DFT results

cubic HgZn3Te4 [P-43m] by the study of doping limits (r²SCAN, against HSE06's band edges) -> p-type dopability limit above the valence band edge -0.39 eV, depth of the n-type pinning level below the bottom of the conduction band 0.26 eV
In3GaO6 [Ia-3] by the study of doping limits (r²SCAN, against HSE06's band edges) -> p-type dopability limit above the valence band edge 1.01 eV, depth of the n-type pinning level below the bottom of the conduction band -1.63 eV
tetragonal AgZn2InS4 [I-4] by the study of doping limits (r²SCAN, against HSE06's band edges) -> p-type dopability limit above the valence band edge 0.65 eV, depth of the n-type pinning level below the bottom of the conduction band 0.21 eV, larger of the n-type and p-type doping limits 0.65 eV
tetragonal hafnium oxide [P42/nmc] by the study of doping limits (r²SCAN, against HSE06's band edges) -> p-type dopability limit above the valence band edge 1.92 eV